Computed values

When monoclinic Zr2NiGeSi (C2/m) is calculated with DFT-r2SCAN, the reflectance (450 nm) is 44 %, the reflectance (550 nm) is 48 %, the reflectance (633 nm) is 52 % and the reflectance (650 nm) is 52 %.